When an Al10Cr2Ca(2 1 0) slab [P4/nmm] (outermost layer Al (out of 4 Al), subsurface Cr (out of CrAl), Al (out of CrAl), 3 Al (out of 4 Al) and 2 Al) is calculated with r2SCAN, the outward shift δz of outer Al atoms with respect to mid-slab is -0.23 Å.
We ran LDA on Al5GaP4As2 [Cm] (+2% biaxial strain in the (001) plane) and found that its hole eff. mass (directional harmonic avg.) is 0.335 m0, its E(ε) − E(0) is 7.644 meV per atom and its average of the two in-plane principal stresses (tension taken as positive) is 2.888 GPa.
We ran r2SCAN on FeLi2Br5 [Cm] and found that its magnetization M is 0.00 μB per atom.
We ran r2SCAN on Ti2CrLi2S6 [C2/m] and found that its E_hull is 20 meV per atom, its cohesive energy (E_coh) is 4.54 eV/atom and its volumetric mass density is 3.06 g/cm3.
We ran HSE12 on a VCsSSe2(0 1 0) slab [P-1] (13.1 Å film) (remark: doubtful: this k-mesh is coarse for a metal) and found that its CBM depth below vacuum is 2.42 eV.
We ran r2SCAN+rVV10 on Pd(001) in contact with orthorhombic perovskite-structured NaTaO3(010) and found that its vertical distance across the interface is 2.18 Å.
We ran MACE-MPA-0 (machine-learned potential) on Al2Mn [P4/mmm] and found that its E_form is -0.22 eV/atom.
We ran HSE12s on CrLiSe2 [R3m] and found that its CBM effective mass is 0.57 m0.
We ran HSEsol on a Ga3PdPt2Mg3(10-10) slab [P-62m] (12.0 Å film) (remark: doubtful) and found that its mean density of states in a window of roughly ±0.2 eV centred on EF is 0.299 states/eV per atom.
We ran LDA on BiAgRb2Cl6 [Fm-3m] and found that its CBM effective mass is 0.35 m0.
We ran r2SCAN on GaZnBaGe2 [I-4m2] and found that its E_form is -0.40 eV/atom.
We ran r2SCAN on Ga2Ru3Sc2 [C2/m] and found that its mean atoms-in-molecules (AIM) basin volume for Sc is 10.1 Å^3, its mean atoms-in-molecules (AIM) basin volume for Ru is 20.4 Å^3 and its mean atoms-in-molecules (AIM) basin volume for Ga is 14.0 Å^3.
We ran r2SCAN on ordered W0.75Mo0.25Mn2 [P3m1] and found that its E_form is 0.22 eV/atom.
When In2Pd4La3 [C2/m] is calculated with r2SCAN, the partial DOS of La 5d states at EF per eV and La atom is 0.81, the partial DOS of La 4f states at EF per eV and La atom is 0.085, the partial DOS of Pd 4d states at EF per eV and Pd atom is 0.22, the partial DOS of In 5s states at EF per eV and In atom is 0.034 and the partial DOS of In 5p states at EF per eV and In atom is 0.71.
When Ni6SbTe2 [I4mm] is calculated with r2SCAN, the partial DOS of Ni 3d states at EF per eV and Ni atom is 0.67, the partial DOS of Sb 5s states at EF per eV and Sb atom is 0.031, the partial DOS of Sb 5p states at EF per eV and Sb atom is 0.35, the partial DOS of Te 5s states at EF per eV and Te atom is 0.025 and the partial DOS of Te 5p states at EF per eV and Te atom is 0.41.
When TaCrB4 [P6/mmm] is calculated with r2SCAN, the volumetric mass density is 8.89 g/cm3, the energy above the convex hull of competing phases is 7 meV per atom, the cohesive energy (E_coh) is 6.56 eV/atom and the N(EF) is 0.20 per eV per atom.
When NpCs2O4 [I4/mmm] is calculated with r2SCAN shifted to the HSE06 gap, the n⊥c (λ = 589 nm) is 2.01 and the refractive index along the c axis at 589 nm is 1.98.
When Pd4Co3Fe2 [C2/m] is calculated with HSE06, the magnetization M is 1.54 μB per atom.
When Ca6Au5Sn [Immm] is calculated with r2SCAN, the CIELAB lightness L* is 84, the CIE a* is 2, the b* is 33 and the C*ab is 33.
We ran r2SCAN+rVV10 with HSE06 band edges on TiRu(100) (Pm-3m) on top of CaSO4(010) (Cmcm) (remark: this method failed a lab check: a barrier's change between two metals on one substrate) and found that its electron Schottky barrier is 1.70 eV and its hole Schottky barrier is 6.51 eV.
When TiTaO4 [Pmma] is calculated with r2SCAN+U, the volumetric mass density is 6.43 g/cm3 and the N(EF) is 0.261 per eV per atom.
When ZnHg2S3 [Cmc21] is calculated with HSE06 + spin-orbit coupling, the Seebeck tensor component Saa at 900 K without doping is -499 μV/K, the Seebeck tensor component Sbb at 900 K without doping is -501 μV/K and the Sc (undoped, 900 K) is -556 μV/K.
We ran r2SCAN on Zn2SrK2O4 [C2/m] (at 300 K) and found that its ω at 50% κph accumulation (100 nm grains) is 63 cm^-1 and its ω at 90% κph accumulation (100 nm grains) is 205 cm^-1.
When UCsCl4 [C2/c] is calculated with r2SCAN+U, the mean Bader effective charge QB of Cs is 0.90 e, the mean Bader effective charge QB of U is 2.06 e and the mean Bader effective charge QB of Cl is -0.74 e.
When Ac2CeRb3O6 [C2/m] is calculated with r2SCAN+U, the absolute value of the spin moment μS at the Ce site (SOC included) is 0.92 μ_B and the total spin magnetic moment with spin-orbit coupling is 0.99 μB per formula unit.
We ran r2SCAN on TlF3 [Pnma] and found that its % change in a per 1% change in cell volume is -0.13, its Δb/b (%) per 1% ΔV/V is 0.38 and its Δc/c (%) per 1% ΔV/V is 0.75.
When conduction-band electrons in BiSb7Te12 [C2/m] is calculated with r2SCAN + spin-orbit coupling (remark: The undoped crystal's own electrons and holes change the coefficient by 10 μV/K or more up to 10¹⁸ per cm³ at 300 K, up to 10¹⁹ at 600 K and up to 10²⁰ at 900 K, and the second set's often at heavier doping and lower temperature too. Those values, of which some even have their sign reversed, hang on the gap, and on giving electrons and holes the same relaxation time. r2SCAN usually makes a gap too narrow. In the DFT code and without spin-orbit coupling, HSE06 gives these bands a gap of 0.48 eV), the peak τ-scaled power factor σS²/τ at 300 K is 6.1 ×10¹⁰ W/(m K² s), the peak τ-scaled power factor σS²/τ at 600 K is 12 ×10¹⁰ W/(m K² s) and the peak τ-scaled power factor σS²/τ at 900 K is 15 ×10¹⁰ W/(m K² s).
We ran r2SCAN+U on FeCo2O4 [Imma] and found that its one-dimensional rms displacement of Co atoms at 0 K is 0.037 Å, its one-dimensional rms displacement of Fe atoms at 0 K is 0.039 Å and its one-dimensional rms displacement of O atoms at 0 K is 0.051 Å.
We ran r2SCAN on ordered CaTiGe0.25Si0.75O5 [P1] and found that its effective mass of holes at 16° to the bc-plane normal is 1.5 m0 and its effective mass of holes at 16° to the b-axis is 6.8 m0.
When MgSnGeBr6 [P42nm] is calculated with r2SCAN+rVV10, the E_form is -0.96 eV/atom.
When a La2OS2(0 1 0) slab [Cmc21] (7.6 Å film) is calculated with HSE06, the surface energy is 0.82 J/m2.
When Bi2O2Se [I4/mmm] (on the r2SCAN structure) is calculated with PBE0, the calculated electronic band gap is 1.70 eV.